{"compound": "LaCoP", "space_group": "No. 109", "method": "r2SCAN+rVV10", "remark": "doubtful: a missing or small moment may come from starting with too little spin, or none", "unit cell volume [Å³]": 223.5, "number of atoms in the cell": 12}